DFT results

| formula | symmetry | case | functional | remark | electron band mass [mₑ] |
|---|---|---|---|---|---|
| BaAg2S2 | I4/mmm | - | DFT-r2SCAN | - | 0.25 |
| KRbAg2O4 | Amm2 | - | DFT-PBEsol | - | 1.26 |
| Tl2Mn2TiSe4 | C2/m | - | DFT-r2SCAN | - | 1.90 |
| Al6Si5 | R-3c, #167 | at 15 GPa | DFT-r2SCAN | - | 0.22 |
| Cd2Zn3S2Te3 | R3m, #160 | - | DFT-r2SCAN | - | 0.13 |
| Mg3HgZn4Te8 | P3m1, #156 | - | DFT-PBEsol | - | 0.08 |
| C15H12F2O2 | P-1, #2 | - | r2SCAN+rVV10 | - | 12.00 |
| Hg6TeS3Se2 | - | free-standing 2D crystal, +1.6% biaxial strain in its plane | DFT (LDA) | - | 0.22 |
| CsNiIrF6 | Imma | - | r2SCAN+U | - | 2.90 |
| Ba4CuAuO4Cl2 | C2/m, #12 | - | revTPSS | - | 0.86 |
| Fr2NiH4 | P42/mnm | - | DFT-r2SCAN | - | 1.70 |
| MgI2 (magnesium iodide) | - | free-standing 2D crystal | MS2 | - | 0.40 |
| BeCd2Se2Te | P3m1, #156 | on the lattice of BeZn2Se2Te | DFT-r2SCAN | - | 0.16 |
| YLu2NbO7 | Cmcm, #63 | - | EV93 | doubtful | 2.17 |
| BaCu4P10 | R3m, #160 | - | DFT-r2SCAN | - | 0.22 |
| RhAsP | P2_1/c, #14 | - | DFT-r2SCAN | - | 1.40 |